DFT results

gallium antimonate (P3$_{1}$21) | PET-OMAD-S (machine-learned potential) | unit cell volume: 273.4 Å³ | number of formula units Z: 3
γ-Hf(H$_{2}$PO$_{4}$)(PO$_{4}$)·2H$_{2}$O | r2SCAN+rVV10 | unit cell volume (38 atoms): 421.8 Å³
Ta$_{4}$B$_{3}$C (Cmcm) | PBE | unit cell volume (32 atoms): 364.8 Å³
Ru$_{7}$Rh$_{2}$ (P$\bar{3}$1m) | PBEsol | unit cell volume (Z = 1): 120.6 Å³